Computed values

OFR2 gives Sc4PbAsTe2 in P2/m a unit cell volume (8 atoms) of 191.3 Å³ and a volume per atom of 23.91 Å³.

r2SCAN meta-GGA predicts that ThCr2Si2-type KNi₂Se₂ has a unit cell volume (10 atoms) of 201.7 Å³ and a volume per atom of 20.17 Å³.

GGA-PBEsol gives MgCdVO4 in Cm a unit cell volume of 170.2 Å³ and a number of formula units Z of 2.

r2SCAN meta-GGA gives potassium trichloride in R3̄m a unit cell volume (hexagonal axes, Z = 3) of 467.7 Å³.

r2SCAN meta-GGA gives C14 Laves phase Mo₂Ni₃Si a unit cell volume of 144.4 Å³ and a number of formula units Z of 2.

r2SCAN+rVV10 predicts that WBS in P-3m1 has a unit cell volume (Z = 2) of 80.04 Å³ and a volume per atom of 13.34 Å³.

rev-vdW-DF2 gives GaAlBN3 in Cm a unit cell volume of 299.6 Å³ and a number of atoms in the cell of 24.

LAK gives titanium monoaluminide in P6̄m2 a unit cell volume of 33.88 Å³ and a number of formula units Z of 1.